orthorhombic zirconium phosphate tungstate(010) surface, outermost layer 2 O, subsurface 2 O (out of WO<sub>2</sub>), W (out of WO<sub>2</sub>) and 2 P by DFT-r2SCAN -> E<sub>surf</sub> 1.1 J/m^2